Simulation summary

compound, symmetry, theory, result
orthorhombic Ge1 Si1 Ti1, "F222, no. 22", GGA-PBE, volume of the conventional unit cell (24 atoms) 364.9 Å³
LiCrGe2O6, P21/c, r2SCAN0, conventional cell volume (40 atoms) 426.4 Å³
cubic Ag2 Ce1 Ga1, "Fm-3m, no. 225", HSE06 hybrid DFT, cell volume V (16 atoms) 346.1 Å³
tetragonal Ba3 O7 V2, "I4/mmm, no. 139", r2SCAN+U+rVV10, unit cell volume 333.1 Å³; number of formula units Z 2
orthorhombic Al4 C1 O4, "Cmc21, no. 36", DFT-LDA, unit cell volume 433.9 Å³; number of formula units Z 4; volume per atom 12.05 Å³
orthorhombic Eu2 O5 Sc2, "Ima2, no. 46", r2SCAN meta-GGA, unit cell volume 526.7 Å³; number of atoms in the cell 36
triclinic C10H20N4O4S, "P-1, no. 2", r2SCAN+rVV10, volume of the conventional unit cell (78 atoms) 654.4 Å³; volume per atom 8.390 Å³
orthorhombic Be3 O4 Zn1, "Amm2, no. 38", GGA-PBE, unit cell volume (16 atoms) 137.8 Å³; volume per atom 8.611 Å³